DFT results

| compound | symmetry | theory | result |
|---|---|---|---|
| In₆TiZrSc₄ | I4/mmm | HISS | unit cell volume 522.5 Å³; number of atoms in the cell 24; volume per atom 21.77 Å³ |
| GaSc₂N₃ | Cmc2₁ | PBEsol | unit cell volume (Z = 4) 299.4 Å³ |
| GeSiO₄ | I4₁md | BEEF-vdW | unit cell volume (24 atoms) 213.4 Å³ |
| rock-salt ScAs | Fm-3m | LDA | unit cell volume (Z = 4) 153.5 Å³ |
| Zn₃Mg₆Sr₂ | P6̄2m | r²SCAN | unit cell volume 283.3 Å³; number of atoms in the cell 11; volume per atom 25.76 Å³ |
| CsRbMgCrH6 | P3m1 | HSE06 | unit cell volume 169.7 Å³; number of formula units Z 1 |
| K₃TeH | Pm3̄m | PET-MAD-S 1.6 (machine-learned potential) | unit cell volume (5 atoms) 149.7 Å³; volume per atom 29.94 Å³ |
| ilmenite nickel titanium trioxide | R3̄ | HSE06 | unit cell volume (hexagonal axes) 301.2 Å³; number of atoms in the cell 30 |